DFT results

| Formula | Space group | System | Functional | E_vac − E_CBM [eV] |
|---|---|---|---|---|
| Ba₂SrWO₆ | R3̄ | (011̄2) facet, terminated by 2 O, with SrW beneath, from the bulk band edges | r2SCAN | 2.11 |
| MgPbSnSe₃ | P3m1 | (112̄0) facet, 6.2 Å thick layer | PBEsol | 4.17 |
| NiP2O6 | C2/c | (11-1) surface, ending in O (out of PO) over P, O, O (out of NiO), O and 2 O, from the bulk band edges | r²SCAN+U | 4.84 |
| ordered Cd₀.₅Zn₀.₅Se | I4̄2d | (101) facet, terminated by a half layer of Se, with Zn beneath, from the bulk band edges | HSE06 | 4.92 |